* Ca2MnZrO6 (space group P21/c): r2SCAN+U magnetic moment 0.00 μB per formula unit
* orthorhombic Ta2EuRb2O7 (space group Cmcm, No. 63): PBE+U (remark: another spin order may be lower) magnetic moment 7.00 μB per formula unit